DFT results

CoSO (#156), atomically thin sheet, 2 ML; PBE+D3(BJ); cleavage energy 0.7 J/m²
ZrSnS₂Se₂ (#6), atomically thin sheet, 1-layer slab; PBE+D3(BJ); cleavage energy 0.4 J/m²
ordered Sn₀.₅Ge₀.₅Se (#26), atomically thin sheet, 2 ML; rev-vdW-DF2; cleavage energy 0.5 J/m²
WSSe (#160), atomically thin sheet, 4 ML; PET-OMat-S+D3(BJ) (machine-learned potential); cleavage energy 0.5 J/m²
LiOH (#129), atomically thin sheet, 1-layer slab; SevenNet-l3i5+D3(BJ) (machine-learned potential); cleavage energy 0.5 J/m²
SrSbSe₂F (#129), atomically thin sheet, 2 ML; PBE+D3(BJ); cleavage energy 0.6 J/m²
tetragonal SnO, atomically thin sheet, 3 ML; DFT (LDA); cleavage energy 0.6 J/m²
InGaSe2 (R3m), sheet, 1 layer; DFT (LDA) (remark: doubtful: it includes the strain energy of another functional's geometry); cleavage energy 0.2 J/m²
SnPtS2Se2 (Pm), sheet, 3 layers; SevenNet-l3i5+D3(BJ) (machine-learned potential); cleavage energy 0.5 J/m²
InGaSSe (#160), atomically thin sheet, 4 ML; PBE+D3(BJ); cleavage energy 0.3 J/m²
BAs (#187), atomically thin sheet, 4 ML; rev-vdW-DF2; cleavage energy 0.3 J/m²
GaTeCl (#58), atomically thin sheet, 2 ML; SevenNet-l3i5+D3(BJ) (machine-learned potential); cleavage energy 0.2 J/m²